Calculated properties

Compound; Space group; Method; Unit cell volume [Å³]; Number of formula units Z
O4 Rh1 Sr2; I4/mmm, tetragonal; DFT-PBE; 196.5; 2